MgAu3 in I4/mmm; r2SCAN; energy released on N2 uptake 0.00 eV per molecule; N2 mass uptake (step 1) 0.0 %